Simulation summary

Compound & Space group & Theory & Calculated minimum direct band gap [eV] & Calculated electronic band gap E_g with SOC included [eV] \\
\hline
CmV(PO₄)₂ & C2, No. 5 & r2SCAN+U & 1.77 & 1.76 \\
MgGeBr₄ & R3̄m, No. 166 & HSE & 3.37 & 3.14 \\